crystal; space group; functional; orbital moment per V atom (M ∥ c) [Bohr magnetons]; V orbital moment for magnetization along the a axis [Bohr magnetons]
tetragonal V2Rh3Zn; P4/mmm; r2SCAN+SOC; 0.006; -0.003